Computed values

Zr2Ag (space group I4/mmm) by DFT (r2SCAN) → net magnetic moment 0.00 μB per formula unit
KScSe₄Sr₂ (space group Cmmm) by DFT (r2SCAN) → net magnetic moment 0.00 μB per formula unit
AlAuSe₂ (space group Cc) by DFT (r2SCAN) → magnetic moment per formula unit 0.00 μB
Ca3RhN3 (space group P63/m) by DFT-PBEsol → net magnetic moment 0.00 μB/formula unit
eitelite C₂MgNa₂O₆ by DFT (r2SCAN) → magnetic moment per formula unit 0.00 μB
AuAlSnTe4 (space group I-4) by HSE06+D3 → net moment per formula unit 0.00 μB
Ba3AlSn2 (space group Pnma) by DFT (r2SCAN) → total spin moment 0.00 μB per formula unit
Mg2CuO3 (space group Immm) by WC (remark: other calculations of this phase find no net moment) → total spin moment 0.79 μB per formula unit
Cu₂LiSn (space group P6₃/mmc) by DFT (r2SCAN) → total magnetic moment 0.00 μB/formula unit
Mn3CoPd12 (space group P4/mmm) by DFT (r2SCAN) → net moment 18.06 μB/formula unit
CuMoN₂ (space group P6̄m2) by DFT (r2SCAN) → magnetic moment per formula unit 0.67 μB
CaNi₄O₈ (space group R3̄m) by MS0 (remark: other calculations of this phase find no net moment) → magnetic moment 2.00 μB per formula unit
Co₃CuMo₃ (space group R3m) by DFT-PBEsol (remark: another spin order may be lower) → total spin moment per formula unit 2.13 μB
In₃Mg₂MnS₈ (space group R3̄m) by HLE17 (remark: another spin order may be lower) → total spin moment per formula unit 4.00 μB
B₂Fe₃Pu (space group P6/mmm) by AM05 → net moment per formula unit 0.00 μB
Al₂CoNi₃ (space group P2/m) by DFT (r2SCAN) (remark: another spin order may be lower) → magnetic moment 2.57 μB per formula unit
K16YBi7Cl40 (space group Cm) by HSEsol → magnetic moment 0.00 μB per formula unit
VWCu2 (space group F-43m) by DFT (r2SCAN) (remark: the magnetic order is undecided) → net moment per formula unit 0.00 μB
B₅Ir₄Ru₃ (space group P6̄m2) by DFT (r2SCAN) → net magnetic moment 0.00 μB per formula unit
BeSc2S4 (space group Fd-3m) by DFT (r2SCAN) → magnetic moment 0.00 μB/formula unit
NiS₄Zr₂ (space group Cm) by DFT (r2SCAN) → magnetic moment per formula unit 0.00 μB
BaO₂Pb (space group C2/c) by vdW-DF-cx → total magnetic moment per formula unit 0.00 μB
Ni₉O₁₀ (space group Pmmm) by r2SCAN+U → net moment 0.00 μB/formula unit
chalcopyrite BeCN₂ by hybrid DFT (HSE06) → net magnetic moment per formula unit 0.00 μB